Calculated properties

At the SevenNet-l3i5 (machine-learned potential) level, SiGe (Pmma) shows a conventional cell volume of 87.64 Å³ and a number of formula units Z of 2.
At the DFT-PBEsol level, Pb2AlNbO6 (Pmm2) shows a conventional cell volume (10 atoms) of 121.8 Å³.
According to DFT-r2SCAN, YbLu2ScO6 (R3) has a conventional cell volume (hexagonal axes, Z = 3) of 393.3 Å³.
At the DFT-r2SCAN level, VRe5B3 (Fmm2) shows a conventional cell volume (72 atoms) of 812.9 Å³.
At the PBE+U level, Eu2CrC2 (Pnma) shows a conventional cell volume of 389.6 Å³ and a number of formula units Z of 4.
According to r2SCAN+rVV10, Sn2RuSe6 (Pm) has a conventional cell volume of 1675 Å³, a number of formula units Z of 8 and a volume per atom of 23.26 Å³.
At the DFT-r2SCAN level, ZrTiMoN3 (Imm2) shows a conventional cell volume (Z = 2) of 126.4 Å³ and a volume per atom of 10.53 Å³.
According to DFT (LDA), Zr2CrAg (P4/mmm) has a conventional cell volume (Z = 1) of 69.86 Å³ and a volume per atom of 17.47 Å³.
At the DFT-HSE06 level, B1 TaC shows a conventional cell volume (Z = 4) of 88.06 Å³ and a volume per atom of 11.01 Å³.
At the DFT-PBEsol level, Al2CO (P-4m2) shows a conventional cell volume of 44.52 Å³ and a number of atoms in the cell of 4.
According to DFT-r2SCAN, BaRh2As2 (C2/c) has a conventional cell volume of 442.2 Å³ and a number of atoms in the cell of 20.
At the DFT-r2SCAN level, CuP2 (P21/c) shows a conventional cell volume of 191.4 Å³ and a number of formula units Z of 4.
At the DFT-r2SCAN level, Ga3Se (R-3m) shows a conventional cell volume (hexagonal axes, Z = 3) of 239.0 Å³.
At the LAK level, Zn2Mo3O8 (P6_3mc) shows a conventional cell volume (Z = 2) of 293.8 Å³ and a volume per atom of 11.30 Å³.
At the PET-OMat-S (machine-learned potential) level, Li3AgCl4 (R-3m) shows a conventional cell volume (hexagonal axes, 24 atoms) of 441.1 Å³.
According to DFT-r2SCAN, Ac2NiFeO6 (Fm-3m) has a conventional cell volume (Z = 4) of 486.4 Å³.
At the r2SCAN+rVV10 level, Co2TiTa2Te4 (P-3m1) shows a conventional cell volume of 193.2 Å³ and a number of atoms in the cell of 9.
According to mBEEF, TlSbTe2 (R-3m) has a conventional cell volume (hexagonal axes) of 404.3 Å³ and a number of formula units Z of 3.
According to DFT-HSE06, LaYSbBi (R3m) has a conventional cell volume (hexagonal axes, 12 atoms) of 396.1 Å³.
At the DFT-r2SCAN level, Ir2Ga (P2/m) shows a conventional cell volume of 84.30 Å³ and a number of formula units Z of 2.
At the PBEsol+D3(BJ) level, stannite-type Cu2CdSiTe4 shows a conventional cell volume (Z = 2) of 431.8 Å³.
At the DFT-r2SCAN level, NbCoIr2 (Amm2) shows a conventional cell volume (Z = 4) of 226.4 Å³.
At the DFT-PBEsol level, NbTa3Si4 (Pmm2) shows a conventional cell volume of 125.1 Å³ and a number of formula units Z of 1.
At the r2SCAN+rVV10 level, Cs2NaTbBr6 (Fm-3m) shows a conventional cell volume of 1415 Å³ and a number of atoms in the cell of 40.
According to r2SCAN+rVV10, Ga2Te5 (C2/m) has a conventional cell volume (Z = 2) of 448.1 Å³.
According to DFT (LDA), ZnSc2GeN4 (Pm) has a conventional cell volume of 99.69 Å³ and a number of formula units Z of 1.
At the MACE-MPA-0 (machine-learned potential) level, Ag2Al2SO3 (C2) shows a conventional cell volume of 239.8 Å³ and a number of atoms in the cell of 16.
At the DFT-r2SCAN level, CoNi5Ga2 (Pbam) shows a conventional cell volume (Z = 2) of 179.2 Å³.
At the DFT-PBE level, Ti2Nb7Ga (P4/mmm) shows a conventional cell volume of 175.9 Å³ and a number of atoms in the cell of 10.
At the DFT-HSE06 level, Ca2SiO4 (Fd-3m) shows a conventional cell volume (56 atoms) of 678.2 Å³.
At the PET-OMAD-S (machine-learned potential) level, monoclinic In2Ge2O7 shows a conventional cell volume of 286.4 Å³ and a number of formula units Z of 2.
At the MACE-MPA-0 (machine-learned potential) level, GdPdGa (P-62m) shows a conventional cell volume of 184.6 Å³ and a number of formula units Z of 3.